Computed values

compound & symmetry & theory & compression modulus [GPa] \\
\hline
lanthanum silver oxysulfide & P4/nmm, tetragonal & r²SCAN & 80 \\
Mg$_{2}$Ir$_{12}$Si$_{7}$ & P-6, hexagonal & r²SCAN & 245 \\
C$_{24}$H$_{20}$Br$_{2}$N$_{2}$O$_{4}$ & P-1, triclinic & r²SCAN+rVV10 & 11 \\
La$_{2}$CoAg & P2$_{1}$/m, monoclinic & r²SCAN & 43 \\